Computed values

| crystal | system | method | remark | result |
|---|---|---|---|---|
| Al–Si–O glass (25 at.% Al, 12.5 at.% Si and 62.5 at.% O) | Cu(i), site average, E_F = E_v, relative to fcc Cu metal | r2SCAN meta-GGA | the same calculation in HSE06 failed its lab check; a learned potential made the glass | formation energy in charge state +2 -1.37 eV; formation energy in charge state +1 -0.82 eV; formation energy in charge state 0 2.90 eV; formation energy in charge state -1 5.68 eV |
| La–Al–O glass (20 at.% La, 20 at.% Al and 60 at.% O) | Ag(i), site average, E_F = E_v, relative to fcc Ag metal | r2SCAN meta-GGA | the same calculation in HSE06 failed its lab check; a learned potential made the glass | formation energy in charge state +2 -0.44 eV; formation energy in charge state +1 -0.16 eV; formation energy in charge state 0 3.10 eV; formation energy in charge state -1 5.94 eV |
| amorphous Al3O3N | Au on Al's site, mean over sites, Fermi level at the valence band's top, against fcc Au and fcc Al | r2SCAN meta-GGA | the same calculation in HSE06 failed its lab check in oxides; a learned potential made the glass | formation energy in charge state +1 6.95 eV; formation energy in charge state 0 7.45 eV; formation energy in charge state -1 9.33 eV; formation energy in charge state -2 11.32 eV |
| Ta–O glass (28.6 at.% Ta and 71.4 at.% O) | Si(O), averaged over sites, E_F = E_VBM, relative to elemental Si and O2 molecules | r2SCAN meta-GGA | the same calculation in HSE06 failed its lab check; a learned potential made the glass | formation energy in charge state +2 0.77 eV; formation energy in charge state +1 4.13 eV; formation energy in charge state 0 7.09 eV; formation energy in charge state -1 10.65 eV; formation energy in charge state -2 14.14 eV |